Simulation summary

formula	symmetry	method	result
VMnAs2	Pnnm	r2SCAN	Vzz at the V nucleus -3.07 ×10²¹ V/m²; EFG asymmetry (V) 0.76; V NQCC (absolute value) 3.86 MHz; position of the highest-frequency peak in the vanadium NQR spectrum 0.776 MHz; Vzz at the Mn nucleus -3.64 ×10²¹ V/m²; EFG asymmetry (Mn) 0.46
orthorhombic Ba2SiSe4	Ama2	r2SCAN+rVV10	Vzz at the Si nucleus 0.60 ×10²¹ V/m²; EFG asymmetry (Si) 0.83
monoclinic NH4NaPO3F·H2O	Pc	r2SCAN+rVV10	Vzz at the N nucleus 0.44 ×10²¹ V/m²; EFG asymmetry (N) 0.70; N NQCC (absolute value) 0.218 MHz; position of the highest-frequency peak in the nitrogen NQR spectrum 0.202 MHz; Vzz at the F nucleus 16.1 ×10²¹ V/m²; EFG asymmetry (F) 0.06
tetragonal La2Rh5Zn2Sn	P4/mbm	r2SCAN	Vzz at the La nucleus 12.2 ×10²¹ V/m²; EFG asymmetry (La) 0.32; La NQCC (absolute value) 61.0 MHz; position of the highest-frequency peak in the lanthanum NQR spectrum 12.9 MHz; Vzz at the Zn nucleus -6.15 ×10²¹ V/m²; EFG asymmetry (Zn) 0.40
Pd2InGe	P21/m	r2SCAN	Vzz at the Pd nucleus -7.35 ×10²¹ V/m²; EFG asymmetry (Pd) 0.20; Pd NQCC (absolute value) 117 MHz; position of the highest-frequency peak in the palladium NQR spectrum 34.9 MHz; Vzz at the In nucleus 8.27 ×10²¹ V/m²; EFG asymmetry (In) 0.41
monoclinic ZnMnGe2O6	C2/c	r2SCAN+U	Vzz at the Zn nucleus -9.65 ×10²¹ V/m²; EFG asymmetry (Zn) 0.30; Zn NQCC (absolute value) 28.5 MHz; position of the highest-frequency peak in the zinc NQR spectrum 8.40 MHz; Vzz at the Mn nucleus -3.12 ×10²¹ V/m²; EFG asymmetry (Mn) 0.50
YBiSe3	P21/m	r2SCAN+rVV10	Vzz at the Y nucleus 1.28 ×10²¹ V/m²; EFG asymmetry (Y) 0.69; Vzz at the Bi nucleus 7.90 ×10²¹ V/m²; EFG asymmetry (Bi) 0.06; Bi NQCC (absolute value) 80.6 MHz; position of the highest-frequency peak in the bismuth NQR spectrum 13.4 MHz
orthorhombic Sr3Al2Sn2	Immm	r2SCAN	Vzz at the Al nucleus -1.54 ×10²¹ V/m²; EFG asymmetry (Al) 0.12; Al NQCC (absolute value) 5.44 MHz; position of the highest-frequency peak in the aluminum NQR spectrum 1.63 MHz; Vzz at the Sn nucleus -4.99 ×10²¹ V/m²; EFG asymmetry (Sn) 0.47
LiSrPdP2	I-4m2	r2SCAN	Vzz at the Li nucleus -0.02 ×10²¹ V/m²; Vzz at the Sr nucleus -0.20 ×10²¹ V/m²; EFG asymmetry (Sr) 0.00; Sr NQCC (absolute value) 1.44 MHz; position of the highest-frequency peak in the strontium NQR spectrum 0.241 MHz; Vzz at the P nucleus 7.68 ×10²¹ V/m²
Fr2AgCoF6	Immm	r2SCAN+U	Vzz at the Fr nucleus -2.47 ×10²¹ V/m²; EFG asymmetry (Fr) 0.98; Vzz at the Ag nucleus -4.28 ×10²¹ V/m²; EFG asymmetry (Ag) 0.18; Vzz at the Co nucleus 21.9 ×10²¹ V/m²; EFG asymmetry (Co) 0.18
CoAu2InO6	C2/c	r2SCAN+U	Vzz at the Co nucleus 5.77 ×10²¹ V/m²; EFG asymmetry (Co) 0.20; Co NQCC (absolute value) 58.6 MHz; position of the highest-frequency peak in the cobalt NQR spectrum 12.5 MHz; Vzz at the In nucleus 17.1 ×10²¹ V/m²; EFG asymmetry (In) 0.32
orthorhombic TiGaAl	Cmcm	r2SCAN	Vzz at the Ti nucleus -2.98 ×10²¹ V/m²; EFG asymmetry (Ti) 0.74; Ti NQCC (absolute value) 17.8 MHz; position of the highest-frequency peak in the titanium NQR spectrum 3.60 MHz; Vzz at the Ga nucleus 7.49 ×10²¹ V/m²; EFG asymmetry (Ga) 0.92
hexagonal Zr5Sn	P-62m	r2SCAN	Vzz at the Sn nucleus -6.10 ×10²¹ V/m²; EFG asymmetry (Sn) 0.00
FrLuF4	C2/c	r2SCAN	Vzz at the Fr nucleus -24.0 ×10²¹ V/m²; EFG asymmetry (Fr) 0.21; Vzz at the Lu nucleus 14.1 ×10²¹ V/m²; EFG asymmetry (Lu) 0.72; Lu NQCC (absolute value) 1193 MHz; position of the highest-frequency peak in the lutetium NQR spectrum 242 MHz
AlVO4	C2221	r2SCAN	Vzz at the Al nucleus 0.013 ×10²¹ V/m²; EFG asymmetry (Al) 0.40; Al NQCC (absolute value) 0.047 MHz; position of the highest-frequency peak in the aluminum NQR spectrum 0.014 MHz; Vzz at the V nucleus 0.109 ×10²¹ V/m²; EFG asymmetry (V) 0.62
trigonal NiCoSnF6	P312	r2SCAN+U	Vzz at the Ni nucleus 0.152 ×10²¹ V/m²; EFG asymmetry (Ni) 0.00; Ni NQCC (absolute value) 0.594 MHz; position of the highest-frequency peak in the nickel NQR spectrum 0.297 MHz; Vzz at the Co nucleus 9.65 ×10²¹ V/m²; EFG asymmetry (Co) 0.00